Computed values

LDA run on GeTiO3 (space group R-3, rhombohedral) finished: unit-cell volume (hexagonal axes, Z = 6) = 394.3 Å³, volume per atom = 13.14 Å³
non-SCC DFTB+LJ (tight binding) run on Si5C3 (space group P-43m, cubic) finished: unit-cell volume = 128.7 Å³, number of formula units Z = 1
PET-OMat-S (machine-learned potential) run on Ba2H3Br (space group P-3m1, trigonal) finished: unit-cell volume = 134.3 Å³, number of atoms in the cell = 6, volume per atom = 22.38 Å³
revTPSS run on tarapacaite (potassium chromate(VI)) finished: unit-cell volume = 482.7 Å³, number of atoms in the cell = 28
r2SCAN run on Y-Cu-Ga compound Y2Cu3Ga5 (space group Ibam, orthorhombic) finished: unit-cell volume (Z = 4) = 684.0 Å³
r2SCAN run on Bi2Mo3O12 (space group P21/c) finished: unit-cell volume (Z = 4) = 960.2 Å³
bond-order (force field) run on zinc telluride (space group Pmmn, orthorhombic) finished: unit-cell volume (12 atoms) = 369.0 Å³, volume per atom = 30.75 Å³
PET-MAD-S 1.6 (machine-learned potential) run on Pd8Sn3Pb (space group Pm) finished: unit-cell volume = 205.8 Å³, number of formula units Z = 1